First-principles data

Calculations on ScInTe2 (R-3m) with HISS yield a conventional cell volume (hexagonal axes) of 373.6 Å³ and a number of atoms in the cell of 12.

Calculations on InAlSe3 (#36) with PET-OMAD-S+D3(BJ) (machine-learned potential) yield a conventional cell volume of 481.4 Å³ and a number of formula units Z of 4.